DFT results

## EuTl2Y [P4/mmm]
r2SCAN meta-GGA results
Eu spin moment magnitude (with SOC): 6.90 μB
total spin moment (SOC included): 7.00 μB per formula unit

## AgS6Tl3U2 [C2/m]
r²SCAN+rVV10 results
U spin moment magnitude (with SOC): 1.76 μB

## MnSe6Sn2Tl3 [C2/m]
r²SCAN+rVV10 results
Mn spin moment magnitude (with SOC): 4.32 μB

## KAmS2 [R-3m]
r²SCAN+rVV10 results
Am spin moment magnitude (with SOC): 5.67 μB
total spin moment (SOC included): 5.84 μB per formula unit

## Cl7IPu3 [P3m1]
r²SCAN+rVV10 results
Pu spin moment magnitude (with SOC): 4.80 μB
total spin moment (SOC included): 15.57 μB per formula unit

## K3Ce3PuS8 [R-3m]
r²SCAN+rVV10 results
Ce spin moment magnitude (with SOC): 0.82 μB
Pu spin moment magnitude (with SOC): 4.23 μB
total spin moment (SOC included): 6.82 μB per formula unit

## O6PtRuSr2 [C2/m]
r2SCAN meta-GGA results
Ru spin moment magnitude (with SOC): 1.24 μB

## PuMo2Si2C [P4/mmm]
r2SCAN meta-GGA results
Pu spin moment magnitude (with SOC): 4.43 μB